DFT results

When SrGe2O5 in Cmce is calculated with DFT (r2SCAN), the band center of the strongest IR absorption is 662 cm-1, the IIR of the strongest band is 582 km/mol, the total IR intensity is 5143 km/mol and the highest infrared-active longitudinal optical mode frequency is 897 cm-1.